DFT results

hexagonal VSn2 in P6_422 by BEEF-vdW → computed E_gap 0.00 eV
monoclinic Mg5Ag in Cm by r2SCAN meta-GGA → computed E_gap 0.00 eV
TlNiPaS3 in Cmcm by HSE06 hybrid DFT → computed E_gap 1.41 eV
monoclinic Ca2LaAgS4 in P2/m by HSE06 hybrid DFT → computed E_gap 2.14 eV
tetragonal NbVO5 in P4_2/m by r2SCAN meta-GGA → computed E_gap 1.94 eV
Sc2SiO4(CO3) in P-1 by HSE06 hybrid DFT → computed E_gap 5.82 eV
rhombohedral Ag2MgHf3Se8 in R-3m by HSE06 hybrid DFT → computed E_gap 1.05 eV
SrLa4Zn5 in P4/mmm by r2SCAN meta-GGA → computed E_gap 0.00 eV
tetragonal Ca2Pt2Pd2P3 in I-4m2, (100) face, 4.1 Å film by HSE06 hybrid DFT → computed E_gap 0.00 eV
orthorhombic SrYCuTe2Se in Cmcm by HSE06 hybrid DFT → computed E_gap 1.30 eV
Zn2GeSiN4 in I-42m by evGW0@r2SCAN → computed E_gap 3.54 eV
rhombohedral barium manganate(V) in R-3m by HSE06 hybrid DFT → computed E_gap 3.64 eV
rhombohedral zirconium vanadate in R-3 by DD-RSH-CAM with spin-orbit coupling → computed E_gap 6.20 eV [experiment: ZrV2O7 (Pa-3): optical gap 2.05 eV (ceramic, 298 K, UV-vis absorption)]
tetragonal magnesium antimonide in I-42d, no spin by r2SCAN+rVV10 → computed E_gap 1.46 eV [experiment: Mg3Sb2 (hexagonal, P-3m1): band gap 0.82 eV]
hexagonal W2MoSe6 in P-6m2 by HSE06 hybrid DFT → computed E_gap 1.53 eV
hexagonal MnNi6Zn in P-6m2, -2.4% uniaxial strain along [1-100] by PBEsol+DMFT → computed E_gap 0.00 eV
GdTa3O9 in P21/m by r2SCAN meta-GGA → computed E_gap 3.85 eV
Li2IrCl6 in Pnnm by HSE06 hybrid DFT → computed E_gap 1.22 eV
cubic TmAuSn in F-43m by HSE06 hybrid DFT (remark: 4f levels left out) → computed E_gap 0.18 eV
NaNbI5Cl in P1 by HSE06 hybrid DFT → computed E_gap 1.22 eV
monoclinic KAgZrSe3 in P2_1/m by HSE06 hybrid DFT → computed E_gap 1.14 eV
hexagonal CaCdNH in P6_3mc by evGW0@PBEsol → computed E_gap 1.98 eV
rhombohedral NaSr3TaO6 in R-3c by GW (G0W0 from r2SCAN) → computed E_gap 6.19 eV
hexagonal Hf6CoSe2 in P-62m, +2.4% uniaxial strain along [1-100], other dimensions held by rVV10 → computed E_gap 0.00 eV
rhombohedral Nb3W3Ga2 in R32, +1% biaxial strain in the (11-20) plane by r2SCAN meta-GGA → computed E_gap 0.00 eV
tetragonal Zn8Sn in I4/mmm, on the lattice of Cu8Sn by HSE06 hybrid DFT → computed E_gap 0.00 eV
rhombohedral ordered Rb0.5Li0.5GaH4 in R-3 by HSE06 hybrid DFT → computed E_gap 6.19 eV
trigonal ordered Cs1.5Rb0.5CdBr4 in P-3m1 by HSE06 hybrid DFT → computed E_gap 4.68 eV
orthorhombic calcium stannate in Cmcm by DD-RSH-CAM → computed E_gap 5.53 eV [experiment: CaSnO3 (perovskite, Pnma): optical gap 4.44 eV]
trigonal Sc2IrO6 in P-31m by r2SCANh → computed E_gap 0.94 eV
hexagonal Y6PdBi2 in P-62m, (10-10) face, 14.5 Å film by HSE12s → computed E_gap 0.00 eV
ReC in Pm-3m by r2SCAN meta-GGA → computed E_gap 0.00 eV